DFT results

Hf4AuSiC2 (P-6m2) was studied in PET-MAD-S 1.6 (machine-learned potential), where its formation energy equals -0.84 eV/atom.

MgZr(BO3)2 (R-3) was studied in DFT (r2SCAN), where its formation energy equals -3.04 eV/atom.

Within WC, CaHfCl6 (R-3) (remark: doubtful: it includes the strain energy of another functional's geometry) is found to have a formation energy of -2.08 eV/atom.

V4CoNi4 (I4/mmm) was studied in PET-OMat-S (machine-learned potential), where its formation energy equals -0.14 eV/atom.

Ir2In3 (P-3m1) was studied in hybrid DFT (HSE06), where its formation energy equals -0.24 eV/atom.

Within r2SCAN+rVV10, CuAu2InTe4 (I-42m) is found to have a formation energy of -0.12 eV/atom.

Within DFT (r2SCAN), Y2RuAuC (P4/mmm) is found to have a formation energy of -0.64 eV/atom.

Ho(CO3)(OH) (P212121) was studied in DFT (r2SCAN), where its formation energy equals -2.36 eV/atom.

SrZrNi2As2 (P-3m1) was studied in r2SCAN+rVV10, where its formation energy equals -0.96 eV/atom.

Within hybrid DFT (HSE06), HgBr3 (C2) (remark: doubtful: it relaxed to a cell whose proportions differ from the given one's by over 8%) is found to have a formation energy of -0.47 eV/atom.

Within DFT (r2SCAN), Ta2Nb5Ir (I4/mmm) is found to have a formation energy of -0.24 eV/atom.

ordered Hg0.25Zn0.75S0.75Se0.25 (R3m) was studied in hybrid DFT (HSE06), where its formation energy equals -0.75 eV/atom.

BaYNiO4 (I4mm) was studied in r2SCAN+U, where its formation energy equals -2.56 eV/atom.

Within optPBE-vdW, ordered Ga1.5Al1.5PBi2 (P3m1) is found to have a formation energy of -0.06 eV/atom.

Within DFT (r2SCAN), rhombohedral erbium oxyfluoride is found to have a formation energy of -4.28 eV/atom.

Rb3CO3F (P63/m) was studied in DFT (r2SCAN), where its formation energy equals -2.12 eV/atom.